| crystal | space group | method | largest absolute integrated magnetization in any Fe atomic sphere [μB] |
|---|---|---|---|
| SrCaFeNbO₆ | F4̄3m | HSE06 | 4.04 |